Calculated properties

Cu2CdSiTe2Se2 (Fmm2), Ni_Cu, at the defect's most favorable μ limit by r2SCAN+rVV10 with HSE06 band edges => defect formation enthalpy with the Fermi energy at midgap 1.12 eV
CoTi3Sn2(PO4)6 (P1) by r2SCAN+U => shear modulus G 43.4 GPa, elastic modulus (E) 101 GPa, Poisson ratio (ν) 0.17, ρ_calc 3.57 g/cm^3, bulk modulus B 49.0 GPa, universal anisotropy 0.30
MgSn(PO4)2 (C2/m), at T = 300 K by r²SCAN => κ-weighted median phonon group velocity for transport along the most conductive direction 2.7 km/s, median lifetime of the phonons responsible for heat conduction along the easiest heat-flow direction 6.3 ps
LiTaO3 (Pnma), holes by HSE06 + SOC => absolute Seebeck coefficient S(T = 300 K) at doping level N = 1e+18 cm⁻³ 701 μV/K, absolute Seebeck coefficient S(T = 300 K) at doping level N = 1e+19 cm⁻³ 503 μV/K, absolute Seebeck coefficient S(T = 300 K) at doping level N = 1e+20 cm⁻³ 310 μV/K, absolute Seebeck coefficient S(T = 300 K) at doping level N = 1e+21 cm⁻³ 146 μV/K
CaNiCu (Imma) by r²SCAN => shear modulus G 36.8 GPa, elastic modulus (E) 96.9 GPa, Poisson ratio (ν) 0.32, ρ_calc 5.67 g/cm^3, bulk modulus B 87.7 GPa, universal anisotropy 0.28
LaMg2Rh2 (I4/mmm) by r²SCAN => perceptual lightness L* 79, a* coordinate in CIELAB color space 2, color parameter b* -2, colour coordinate C* (CIELAB) 3
Pb3MgHg2Te6 (Cmmm), 2 GPa by HSE06 => calculated bandgap 0.00 eV
BaCa2ZnF8 (P-1) by r²SCAN => energy above the convex hull 115 meV per atom, cohesive energy of the solid 4.94 eV per atom, ρ_calc 4.04 g/cm^3
Ca3Fe2Si4O14 (C2/c) by r2SCAN+U => Si–O nearest-neighbor distance 1.60 Å, Fe–O nearest-neighbor distance 1.88 Å, Ca–O nearest-neighbor distance 2.23 Å
Dy2B4C (Immm), electrons by r2SCAN + SOC (remark: The undoped crystal's own electrons and holes change the coefficient by 10 μV/K or more up to 10²¹ per cm³ at 300 K, up to 10²¹ at 600 K and up to 10²¹ at 900 K, and the second set's often at heavier doping and lower temperature too. Those values hang on the overlap, and on giving electrons and holes the same relaxation time. r2SCAN can close a real gap) => absolute Seebeck coefficient S(T = 900 K) at doping level N = 1e+18 cm⁻³ -9 μV/K, absolute Seebeck coefficient S(T = 900 K) at doping level N = 1e+19 cm⁻³ -9 μV/K, absolute Seebeck coefficient S(T = 900 K) at doping level N = 1e+20 cm⁻³ -9 μV/K, absolute Seebeck coefficient S(T = 900 K) at doping level N = 1e+21 cm⁻³ -6 μV/K
Pr3Tl (Pm-3m) by r²SCAN => shear modulus G 23.0 GPa, elastic modulus (E) 58.2 GPa, Poisson ratio (ν) 0.26, ρ_calc 8.19 g/cm^3, bulk modulus B 41.1 GPa, universal anisotropy 0.13
SrRhF6(10-1) surface (P-1), F-terminated, with F, F and SrRh beneath, from the bulk band edges by r²SCAN => surface electron affinity χ 7.58 eV